r2SCAN meta-GGA run on CaB2O4 (Pbcn), at 300 K finished: median heat-carrier lifetime in the least thermally conductive direction = 4.1 ps